Calculated properties

1. Y<sub>2</sub>Si<sub>3</sub> (Cmcm, orthorhombic): r²SCAN ε″ (interband, 0.5 eV) 73, ε″ (interband, 0.75 eV) 54, ε″ (interband, 1 eV) 41, ε″ (interband, 1.25 eV) 34, ε″ (interband, 1.5 eV) 24, ε″ (interband, 2 eV) 20